{"compound": "Fe3GaSi2", "space_group": "No. 191", "system": "j: 1.15, double counting: fixed, bands: r2scan, kelvin: 600", "method": "r2SCAN+DMFT at 600 K with J = 1.15 eV and a fixed double counting", "relative resistivity variation (assumed scattering rate 1/τ → 0.1/τ) [%]": 9, "paramagnetic-state electron thermal conductivity at 600 K from dynamical mean-field theory [W/mK]": 11.3}